r²SCAN+rVV10 run on fluorite-structured CaF2(110)–Sr(111) interface (remark: this method failed a lab check: a work of adhesion's change between two substrates) finished: work of interfacial separation per unit area = 0.63 J/m², work of adhesion (limited to the metal's work of cohesion) = 0.63 J/m², equilibrium contact angle = 62 degrees